Computed values

According to DFT-r2SCAN, cubic Ga1 Rh3 [#221] has a unit cell volume of 55.14 Å³ and a number of formula units Z of 1. At the MACE-MPA-0 (machine-learned potential) level, monoclinic Bi2 Ge2 Se1 Te4 [#8] shows a unit cell volume of 588.8 Å³ and a number of atoms in the cell of 18. At the DFT-PBE level, rhombohedral Al1 Bi1 La1 O6 Sc1 [#146] shows a conventional cell volume (hexagonal axes, Z = 3) of 401.7 Å³. At the HSE06+D3(BJ) level, triclinic C12H12I4CuN2 [#2] shows a volume of the unit cell of 411.7 Å³ and a number of atoms in the cell of 31.